compound  symmetry  functional  remark  result
Na4ZnPAs  R3m  DFT-PBEsol  -  cell volume V (hexagonal axes, 21 atoms) 535.9 Å³
TaVRu  P4/nmm  DFT-r2SCAN  -  unit cell volume 89.58 Å³; number of atoms in the cell 6
RuTeS  R-3  r²SCAN+rVV10  -  cell volume (hexagonal axes, 72 atoms) 1330 Å³; volume per atom 18.47 Å³
sodium silver palladium bromide (NaAgPdBr6)  R3  r²SCAN+rVV10  -  unit-cell volume (hexagonal axes) 710.6 Å³; number of formula units Z 3; volume per atom 26.32 Å³
CaPd2Ge2  I4/mmm  MACE-MPA-0 (machine-learned potential)  -  volume of the unit cell 192.3 Å³; number of atoms in the cell 10; volume per atom 19.23 Å³
titanium niobium sulfide (TiNb3S8)  P-3m1  GFN1-xTB (tight binding)  doubtful: it relaxed to a cell whose proportions differ from the given one's by over 8%  unit cell volume 186.3 Å³; number of atoms in the cell 12
HgAu2SnSe4  I222  r²SCAN+rVV10  -  conventional cell volume (16 atoms) 424.6 Å³
RbTl3Np2Se6  C2/m  r²SCAN+rVV10  -  volume of the unit cell (Z = 2) 745.7 Å³